CoRhAs (Pnma); r2SCAN; magnetization M: 0.28 μ_B/atom
Ni6SnSe2 (I4mm); r2SCAN (remark: the magnetic order is undecided); magnetization M: 0.01 μ_B/atom
Ca2HgSi (Fm-3m); r2SCAN; magnetization M: 0.00 μ_B/atom
ordered Na0.5Li2.5Sn (I-42d); r2SCAN; magnetization M: 0.00 μ_B/atom
KAgO2 (Imma); r2SCAN+rVV10; magnetization M: 0.00 μ_B/atom
BaCaZr2O6 (R3); r2SCAN; magnetization M: 0.00 μ_B/atom
CaMg4ZnP4 (Pm); r2SCAN+rVV10; magnetization M: 0.00 μ_B/atom
Na2GeOSe2 (Cmc21); r2SCANh; magnetization M: 0.00 μ_B/atom
Ba3Y4O9 (R3); PBE; magnetization M: 0.00 μ_B/atom
PbSnSe2 (Pmn21); r2SCAN+rVV10; magnetization M: 0.00 μ_B/atom
Y3ThIrI5 (Cm); r2SCAN+rVV10; magnetization M: 0.10 μ_B/atom
TiNb4Si3 (I4/mcm); r2SCAN; magnetization M: 0.00 μ_B/atom